Computed values

niobium (Nb) [Fd-3m] | LDA | unit-cell volume (24 atoms) 429.0 Å³
HgP₂ [Pna2₁] | GGA-PBEsol | volume of the unit cell (12 atoms) 270.6 Å³ | volume per atom 22.55 Å³
ordered GaTe₀.₂₅Se₀.₃₇₅S₀.₃₇₅ [Cm] | rev-vdW-DF2 | unit cell volume 809.3 Å³ | number of atoms in the cell 32
Ag2TaSbO6 [R-3] | r²SCAN | cell volume (hexagonal axes) 358.5 Å³ | number of atoms in the cell 30
In₄BNP₄ [R3m] | GGA-PBEsol | unit cell volume (hexagonal axes) 612.7 Å³ | number of atoms in the cell 30
PbCu2O2 [I41/amd] | MACE-MPA-0 (machine-learned potential) | unit-cell volume (Z = 4) 308.7 Å³
SrHfO3 [R3m] | PET-MAD-S 1.6+D3(BJ) (machine-learned potential) | volume of the conventional unit cell (hexagonal axes, 15 atoms) 207.7 Å³
L12 NbRu₃ [Pm-3m] | r²SCAN | cell volume 58.21 Å³ | number of atoms in the cell 4
ordered GaAs₀.₂₅P₀.₂₅Sb₀.₅ [P-1] | GGA-PBEsol | cell volume (8 atoms) 162.4 Å³
Hg3ZnSe2Te2 [R3m] | GGA-PBEsol | unit cell volume (hexagonal axes, 24 atoms) 722.6 Å³
NbRh₂Pt₆ [P4₂/mnm] | r²SCAN | conventional cell volume 271.3 Å³ | number of formula units Z 2
CrWCl6 [P312] | r²SCAN+U | cell volume V 202.7 Å³ | number of atoms in the cell 8